Simulation summary

Compound & Theory & Volume of the unit cell [Å³] & Number of formula units Z \\
\hline
α-Pt$_2$Si & WC & 93.06 & 2 \\